Formula & Symmetry & Functional & r2SCAN Sommerfeld coefficient [mJ/(mol K²)] \\
\hline
Cs$_{6}$KPt & C2/c & r2SCAN with the coupling to phonons & 15.68 \\
PdCdAs & I4/mmm & r2SCAN with the coupling to phonons & 2.53 \\